Calculated properties

tetragonal Au₂SrGe₂ (I4/mmm)
functional: PBEsol with the coupling to phonons
Sommerfeld constant γ: 6.30 mJ/(mol K²)

zincblende aluminum phosphide (F4̄3m), -2% uniaxial strain along [001]
functional: DFT-PBEsol
lowest q = 0 optical phonon frequency ν_opt (minus sign if imaginary): 433.9 cm-1
average κ_L at 300 K: 84.77 W/m-K
κ_L (⊥ c, 300 K): 86.70 W/m-K
c-axis κ_lat at 300 K: 80.91 W/m-K
lattice thermal conductivity (κ_xx + κ_yy + κ_zz)/3 at 300 K with one isotope per element: 84.77 W/m-K
expt.: unstrained AlP (F-43m): thermal conductivity = 0.9 W/(cm K), or 90 W/(m K) (300 K); unstrained AlP (zincblende, F-43m): thermal conductivity = 0.9 W/(cm K), or 90 W/(m K)

orthorhombic potassium tetrafluoroscandate (Cmcm)
functional: DFT-r2SCAN
crystallographic density D_x: 2.63 g cm⁻³
signed distance to the hull of all other phases (positive above): 4 meV atom⁻¹
cohesion energy: 5.29 eV per atom

hexagonal PuLu₂B₂ (P6̄m2)
functional: DFT-PBE
magnetization M: 0.00 μB per atom